Calculated properties

wolframite-type GaTaO₄, neutral Ga vacancy defect, Ga-rich; r²SCAN; formation energy before geometry optimization: 11.79 eV; Δμ_tot: 1 μB